r2SCAN meta-GGA gives Zn4STe3 (space group Pmm2, No. 25) a conventional cell volume of 208.9 Å³ and a number of formula units Z of 1.

DFT (PBE) predicts that CdHgS2 (space group R3m) has a unit cell volume (hexagonal axes) of 318.6 Å³ and a number of formula units Z of 3.

DFT (PBEsol) predicts that δ-vanadium nitride has a volume of the conventional unit cell (Z = 4) of 68.19 Å³.

DFT (PBE) gives delta1-molybdenum mononitride a unit cell volume of 20.39 Å³, a number of atoms in the cell of 2 and a volume per atom of 10.20 Å³.

PET-OMat-S (machine-learned potential) predicts that Ni3NbTe4 (space group P-43m, No. 215) has a cell volume V (Z = 1) of 194.6 Å³.

DFT-LDA gives δ-SnAu (space group P63/mmc) a volume of the conventional unit cell of 88.86 Å³ and a number of atoms in the cell of 4.

MACE-MPA-0 (machine-learned potential) gives Ga4AsP3 (space group P-43m, No. 215) a unit-cell volume of 172.3 Å³, a number of formula units Z of 1 and a volume per atom of 21.54 Å³.

r2SCAN meta-GGA predicts that CdLi4N2 (space group R-3m, No. 166) has a volume of the conventional unit cell (hexagonal axes, Z = 3) of 229.9 Å³.